r2SCAN+U predicts that A-site-ordered perovskite YCu3Mn4O12 (space group Im-3) has a colour CIELAB (L*) of 55, a colour CIELAB (a*) of 4, a colour CIELAB (b*) of -8 and a colour CIELAB (C*) of 8.
r2SCAN predicts that the Ca-Ag-Zn compound CaAg$_7$Zn$_5$ (space group Imm2) has a colour CIELAB (L*) of 92, a colour CIELAB (a*) of 0.00, a colour CIELAB (b*) of 3 and a colour CIELAB (C*) of 3.
r2SCAN predicts that the Ca-La-Mg compound Ca$_3$LaMg$_4$ (space group P4/mmm) has a colour CIELAB (L*) of 81, a colour CIELAB (a*) of 3, a colour CIELAB (b*) of 1 and a colour CIELAB (C*) of 3.
r2SCAN predicts that the Mg-Pd-Al compound MgPd$_2$Al$_2$ (space group P$\bar{3}$m1) has a colour CIELAB (L*) of 77, a colour CIELAB (a*) of 13, a colour CIELAB (b*) of 8 and a colour CIELAB (C*) of 15.
r2SCAN+rVV10 gives ZnAu$_2$GeTe$_4$ (space group I$\bar{4}$2m) a colour CIELAB (L*) of 66, a colour CIELAB (a*) of -4, a colour CIELAB (b*) of -4 and a colour CIELAB (C*) of 6.
r2SCAN gives the Zr-Cu-Al compound Zr$_6$CuAl (space group I4/mmm) a colour CIELAB (L*) of 79, a colour CIELAB (a*) of 4, a colour CIELAB (b*) of 3 and a colour CIELAB (C*) of 5.
r2SCAN predicts that Rh2SnS3 (space group P-3m1) has a colour CIELAB (L*) of 74, a colour CIELAB (a*) of 0.00, a colour CIELAB (b*) of -1 and a colour CIELAB (C*) of 1.